Cu2RhTiO6 (Ibca) was studied in r2SCAN, where its average volume per atom equals 10.4 Å3/atom.

Within rVV10, C7H11NO5 (P-1) (uniaxial strain ε = +1% along [010]) (remark: doubtful) is found to have an orientationally averaged effective hole mass (harmonic average) of 7.016 m_0.

Within r2SCAN+rVV10, C5H5NO5S (P2_12_12_1) is found to have a theoretical Eg^dir of 5.05 eV.

Within HSE06, C18H24K2O8S2 (P-1) is found to have a theoretical Eg^dir of 5.16 eV and a theoretical E_gap with SO coupling of 5.13 eV.

Ag2CdPdCl6 (P1) was studied in HSE06, where its theoretical Eg^dir equals 2.48 eV and its theoretical E_gap with SO coupling equals 2.27 eV.

Within r2SCAN, TiAs (P6_3/mmc) is found to have a bulk modulus of 127 GPa.

Within HSE06+D3, ZrS2Br2 (C2/m) is found to have an a of 6.752 Å, a b of 12.05 Å, a unit-cell parameter c of 7.151 Å, a ρ of 3.850 g/cm^3, a mean nearest-neighbour distance of 2.415 Å and a cell angle beta (conventional cell) of 110.9 °.

ZrGeF6 (Fm-3m) was studied in r2SCAN, where its 11 component of the elastic stiffness tensor in Voigt notation equals 138 GPa, its 12 component of the elastic stiffness tensor in Voigt notation equals 27.2 GPa and its 44 component of the elastic stiffness tensor in Voigt notation equals 6.1 GPa.

Ba2Au6Ga (P-3m1) was studied in r2SCAN, where its average volume per atom equals 23.5 Å3/atom.

SrLaY2Co (P4/mmm) was studied in r2SCAN, where its bulk modulus equals 36 GPa.

Mo2Co3Ga (P63/mmc) was studied in r2SCAN, where its logarithmic volume derivative of the magnetic moment equals 0.74 and its K equals 221 GPa.

Co3Ga2In2 (R-3m) (+1.5% biaxial (10-10) strain at constant perpendicular cell length) was studied in PET-OMat-S (machine-learned potential), where its E_strain equals 5.374 meV/atom and its mean in-plane normal stress in the tension-positive convention equals 3.594 GPa.

Within r2SCAN+U+rVV10, V3OF11 (P21) is found to have a Vzz(O) of -3.41 ×10²¹ V/m², a ηQ(O) of 0.55, an abs(CQ) for O of 2.11 MHz and a highest ν_NQR(O) of 0.601 MHz.

Within r2SCAN, Y4TaN5 (I4) is found to have an E_form of -1.78 eV atom⁻¹.

Na3FeRh2O6 (C2/m) was studied in r2SCAN+U, where its electron mass parallel to the a-axis equals 27 m_0 and its electron m* (∥ b) equals 27 m_0.

Within HSE06, Cs2K2OCl2 (I4/mmm) is found to have a theoretical Eg^dir of 2.53 eV and a theoretical E_gap with SO coupling of 2.53 eV.

Within HSE06, La3NTeSe (P21/m) is found to have a theoretical E_gap with SO coupling of 0.00 eV.

LiMnFeF6 (P321) was studied in r2SCAN+U, where its Vzz(Mn) equals 1.10 ×10²¹ V/m², its ηQ(Mn) equals 0.25, its abs(CQ) for Mn equals 8.77 MHz, its highest ν_NQR(Mn) equals 2.60 MHz, its Vzz(Fe) equals -1.18 ×10²¹ V/m² and its ηQ(Fe) equals 0.41.

the Zr3GeO8(001)/tetragonal MoO2(001) interface was studied in r2SCAN+rVV10 (remark: this method missed its lab check), where its electronic contribution to the film's out-of-plane dielectric constant equals 4.55.

Within PET-MAD-S 1.6 (machine-learned potential), Cd2Pb2SeS3 (C2) is found to have a lowest zone-center optical phonon frequency (negative if imaginary) of 17.97 cm^-1.

Within r2SCAN, CoSnS (P2_1/c) is found to have a Co RMS displacement per axis at 298 K of 0.061 Å, a Sn RMS displacement per axis at 298 K of 0.070 Å and a S RMS displacement per axis at 298 K of 0.066 Å.

Within r2SCAN, Na2TlGdO4 (Fmmm) is found to have a mean combined spin moment of each Gd atom and the polarization it induces of 7 μB.

Within r2SCAN, TiSiC2 (R3m) is found to have an average volume per atom of 11.7 Å3/atom.

Within r2SCAN with HSE06 band edges, an O self-interstitial in Ba4Ti3O10 (Fmm2) is found to have a luminescence band width at room temperature for capture of a hole by the defect with charge -2 of 0.53 eV.

Within HSE06, the Te(3d5/2) photoemission peak of Pb7SnTe8 (Fm-3m) is found to have a VBM-referenced binding energy (BE) of 569.22 eV.

N-type conduction in MgB4 (Pnma) was studied in PBEsol on HSE06 bands (remark: The mobility isn't shown to be converged with the carriers' mesh of wavevectors; The power factor isn't converged with the carriers' mesh of wavevectors), where its a-axis conductivity mass at room temperature equals 2.5 m_0, its conductivity effective mass m*b (300 K) equals 0.24 m_0 and its m*_cond (∥ c, 300 K) equals 0.78 m_0.

Within r2SCAN, BaPuF6 (Fm-3m) is found to have an average volume per atom of 26.7 Å3/atom.

Within r2SCAN+U, MgMn2O4 (Imma) (at 300 K) is found to have a phonon thermal conductivity (κph) of 18 W/m-K, a lattice thermal conductivity without isotope scattering of 18 W/m-K, a lattice thermal conductivity at a grain size of 100 nm of 10 W/m-K, a lattice contribution to the thermal diffusivity of 6.2 mm²/s, a CV per unit volume of 2.89 MJ/(m³ K) and a Cv-weighted anharmonic phonon linewidth as % of frequency of 0.84.

Within r2SCAN+U, CoPdO2 delafossite is found to have an ε″ (interband, 3 eV) of 9.4 and an ε″ (interband, 5 eV) of 6.3.

LuMn4Cu3O12 (Im-3) was studied in PBEsol, where its net magnetic moment μ equals 0.46 μB per atom.

BaNiSn3 (I4mm) was studied in r2SCAN, where its optical absorption per unit volume of a small spherical particle in water between 400 and 700 nm equals 16 μm²/μm³ and its optical absorption per unit volume of a small spherical particle in water between 700 and 1350 nm equals 5.0 μm²/μm³.

A two-dimensional structure of Nb2Mo3Se10 (Cm) (1-layer-thick film) was studied in rVV10, where its surface electron affinity (EA) equals 5.38 eV.